La2NiRh4P3 in P-4m2 by r2SCAN => quadrupole coupling size (Ni) 7.03 MHz, highest NQR line (Ni) 3.51 MHz
Tm2O2S in P-3m1 by r2SCAN => quadrupole coupling size (S) 3.14 MHz, highest NQR line (S) 1.57 MHz
CeNi₂Ge₂ in I4/mmm by r2SCAN => quadrupole coupling size (Ge) 40.1 MHz, highest NQR line (Ge) 6.68 MHz
In$_2$CaAs$_2$ in R-3m by r2SCAN+rVV10 => quadrupole coupling size (In) 195 MHz, highest NQR line (In) 32.5 MHz, field gradient Vzz (As) -5.51 ×10²¹ V/m², field gradient's asymmetry (As) 0.00, quadrupole coupling size (As) 41.4 MHz, highest NQR line (As) 20.7 MHz